Compound & Symmetry & Functional & Result \\
\hline
ZrV2H3 & R-3m & r2SCAN & cell volume (hexagonal axes, 36 atoms) 345.2 Å³ \\
Cu3AsCl3 & Pm & HSE06 & unit cell volume (7 atoms) 153.6 Å³ \\